Computed values

| crystal | symmetry | functional | result |
|---|---|---|---|
| ordered SnS1.5Se0.5 | P21/m | PBE+D3(BJ) | unit cell volume 279.6 Å³; number of atoms in the cell 12 |
| Sn4RbCsCl5Br5 | P1 | GGA-PBEsol | cell volume 481.1 Å³; number of formula units Z 1; volume per atom 30.07 Å³ |
| CaCo2O4 | I41/a | r2SCAN+U | volume of the unit cell 309.4 Å³; number of formula units Z 4 |
| InGaAlP3 | P3m1 | PET-OMat-S (machine-learned potential) | unit cell volume (Z = 1) 135.9 Å³ |
| ZrGe3O8 | C2/m | rigid-ion Morse (force field) | unit cell volume 244.6 Å³; number of atoms in the cell 24 |
| CH6F6N3Bi | R-3m | rVV10 | unit cell volume (hexagonal axes) 1063 Å³; number of formula units Z 6 |
| 2H-aluminum phosphide | - | MACE-MPA-0 (machine-learned potential) | cell volume V (4 atoms) 83.18 Å³; volume per atom 20.79 Å³ |
| BaCuHgF6 | C2 | r2SCAN+U | conventional cell volume (18 atoms) 303.8 Å³ |
| PbBa | P63/mmc | optPBE-vdW | conventional cell volume 185.5 Å³; number of atoms in the cell 4 |
| thortveitite-type copper pyroarsenate | - | r2SCAN+U | conventional cell volume 257.2 Å³; number of formula units Z 2; volume per atom 11.69 Å³ |
| In2SeMoO8 | Cmmm | MACE-MPA-0 (machine-learned potential) | volume of the conventional unit cell 304.4 Å³; number of formula units Z 2; volume per atom 12.68 Å³ |
| W2CaO6 | Pmn21 | r²SCAN | cell volume 226.1 Å³; number of atoms in the cell 18 |
| Al2InB2As5 | R3m | N12 | unit cell volume (hexagonal axes) 590.9 Å³; number of formula units Z 3; volume per atom 19.70 Å³ |
| ordered YGa2Al0.5In0.5N4 | Amm2 | PET-OMat-S (machine-learned potential) | unit cell volume 435.8 Å³; number of atoms in the cell 32 |
| NbRh3Ga2 | P4/nmm | r²SCAN | volume of the conventional unit cell 172.2 Å³; number of formula units Z 2 |
| ZnCu3O4 | P-1 | r²SCAN | volume of the unit cell (Z = 10) 852.8 Å³ |